Simulation summary

- monoclinic Sr2Au2Al (space group C2/c, no. 15): r2SCAN magnitude of C_Q(Al) 3.18 MHz, highest zero-field quadrupole resonance frequency of the Al nuclei 0.948 MHz
- rhombohedral YOF, substitutional Mg on the Y site: r²SCAN with HSE06 band edges no. of unpaired electrons for defect charge +2 1, no. of unpaired electrons for defect charge +1 0.00, no. of unpaired electrons for defect charge -1 0.00
- tetragonal Ba2NiO4 (space group I4/mmm, no. 139): r2SCAN mean-field ordering temperature 534 K, Curie–Weiss θ 534 K, energy width of the spin-wave spectrum 735 meV
- Mg2In2Se5 (space group P-3m1), Zn on In's site, in the growth that favours it most: r²SCAN+rVV10 with HSE06 band edges E_form (E_F at midgap) 0.29 eV
- hexagonal MgCuP (space group P-62m, no. 189): r2SCAN Re(ε) at 633 nm 23, Im(ε) at 633 nm 2.9
- tetragonal La2PdZnAs2O2 (space group P-4m2, no. 115), -0.8% uniaxial strain along [100]: MACE-MPA-0 (machine-learned potential) lowest q = 0 optical phonon frequency ν_opt (minus sign if imaginary) 57.63 cm⁻¹
- Cd2PdPtH8 (space group C2/m): r2SCAN ⟨d⟩ from the Cd site to its 12 NNs 2.546 angstrom
- SrCa3V4O12 (space group Pm): r²SCAN+U stiffness coefficient c46 -0.6 GPa